Simulation summary

Q: What does r²SCAN+rVV10 give for TlCaScCl6 [P-31c]?
A: The mean Bader basin volume (Tl) is 32.5 Å³, the mean Bader basin volume (Ca) is 13.1 Å³, the mean Bader basin volume (Sc) is 9.7 Å³ and the mean Bader basin volume (Cl) is 34.1 Å³.

Task: estimate the r2SCAN result for Li5SbO5 [No. 12].
Answer: mean Bader basin volume (Li) 3.1 Å³, mean Bader basin volume (Sb) 8.6 Å³ and mean Bader basin volume (O) 16.4 Å³

Task: estimate the r2SCAN result for Sr2Pt4In3 [No. 64].
Answer: mean Bader basin volume (Sr) 17.9 Å³, mean Bader basin volume (Pt) 25.6 Å³ and mean Bader basin volume (In) 18.7 Å³

Task: estimate the r2SCAN result for Na2LaHgF8 [No. 2].
Answer: mean Bader basin volume (Na) 8.4 Å³, mean Bader basin volume (La) 17.9 Å³, mean Bader basin volume (Hg) 16.0 Å³ and mean Bader basin volume (F) 15.1 Å³

Task: estimate the r²SCAN+U result for Ni2FeGeO6 [No. 1].
Answer: mean Bader basin volume (Ni) 8.1 Å³, mean Bader basin volume (Fe) 7.7 Å³, mean Bader basin volume (Ge) 6.2 Å³ and mean Bader basin volume (O) 11.0 Å³

Q: What does r²SCAN+rVV10 give for C13H10NO2P [No. 5]?
A: The mean Bader basin volume (C) is 11.5 Å³, the mean Bader basin volume (H) is 6.1 Å³, the mean Bader basin volume (P) is 4.7 Å³, the mean Bader basin volume (O) is 19.4 Å³ and the mean Bader basin volume (N) is 15.7 Å³.

Task: estimate the r2SCAN result for CaAgGaF6 [P-31c].
Answer: mean Bader basin volume (Ag) 20.7 Å³, mean Bader basin volume (Ca) 12.4 Å³, mean Bader basin volume (Ga) 6.5 Å³ and mean Bader basin volume (F) 15.1 Å³

Task: estimate the r²SCAN+rVV10 result for Ba6AuAs2N [No. 14].
Answer: mean Bader basin volume (Ba) 32.0 Å³, mean Bader basin volume (Au) 44.5 Å³, mean Bader basin volume (As) 46.2 Å³ and mean Bader basin volume (N) 20.5 Å³

Q: What does r2SCAN give for Sc2PtAg [No. 225]?
A: The mean Bader basin volume (Sc) is 10.9 Å³, the mean Bader basin volume (Pt) is 29.5 Å³ and the mean Bader basin volume (Ag) is 23.0 Å³.

Q: What does r²SCAN+rVV10 give for RbLi2InCl6 [No. 148]?
A: The mean Bader basin volume (Rb) is 28.1 Å³, the mean Bader basin volume (Li) is 3.6 Å³, the mean Bader basin volume (In) is 13.4 Å³ and the mean Bader basin volume (Cl) is 31.6 Å³.

Q: What does r2SCAN give for La4Ag3Au2 [No. 164]?
A: The mean Bader basin volume (La) is 23.6 Å³, the mean Bader basin volume (Ag) is 25.9 Å³ and the mean Bader basin volume (Au) is 30.3 Å³.

Q: What does r2SCAN give for UFeSi [No. 62]?
A: The mean Bader basin volume (U) is 20.0 Å³, the mean Bader basin volume (Fe) is 13.0 Å³ and the mean Bader basin volume (Si) is 16.7 Å³.

Q: What does r²SCAN+rVV10 give for Rb5CuAs2 [No. 194]?
A: The mean Bader basin volume (Rb) is 32.3 Å³, the mean Bader basin volume (Cu) is 26.5 Å³ and the mean Bader basin volume (As) is 51.0 Å³.

Task: estimate the r2SCAN result for SnF4 [No. 141].
Answer: mean Bader basin volume (Sn) 8.8 Å³ and mean Bader basin volume (F) 12.5 Å³

Task: estimate the r2SCAN result for CaPd2PtB [P4mm].
Answer: mean Bader basin volume (Ca) 12.0 Å³, mean Bader basin volume (Pd) 18.1 Å³, mean Bader basin volume (Pt) 22.6 Å³ and mean Bader basin volume (B) 7.5 Å³

Q: What does r²SCAN+rVV10 give for LaAlTe3 [No. 12]?
A: The mean Bader basin volume (La) is 24.2 Å³, the mean Bader basin volume (Al) is 8.5 Å³ and the mean Bader basin volume (Te) is 43.7 Å³.